{"compound": "Y2Ni2O7", "space_group": "Fd-3m", "method": "HSEsol", "volume per atom [Å^3/atom]": 10.3}
{"compound": "intermetallic NiZnGa4", "space_group": "I4/mcm, No. 140", "method": "DFT (r2SCAN)", "volume per atom [Å^3/atom]": 15.2}